HSE06 hybrid DFT gives K3Ag3As2 (space group R-3m) a calculated band gap of 1.82 eV.
PET-OMAD-S (machine-learned potential) predicts that TaNbMo2 (space group P4/mmm) has a bulk modulus of 208 GPa.
PET-OMat-S (machine-learned potential) gives tetragonal AlPS4 (space group I-4, no. 82) a lowest optical phonon at the zone centre (negative if imaginary) of 90.95 cm⁻¹, a mean lattice thermal conductivity at 300 K of 7.430 W/(m K), a lattice thermal conductivity across the c axis at 300 K of 7.253 W/(m K), a lattice thermal conductivity along the c axis at 300 K of 7.782 W/(m K) and a mean lattice thermal conductivity at 300 K with a single isotope of each element of 7.487 W/(m K).
r2SCAN+rVV10 predicts that LiOH (space group R3m) has a density of 1.77 g/cm³ and a cohesive energy of 3.88 eV/atom. When LiOH (P4/nmm) is measured, the cohesive energy is 1111.1 kJ/mol (298 K). When LiOH (tetragonal, P4/nmm) is measured, the density is 1.45 g/cm³.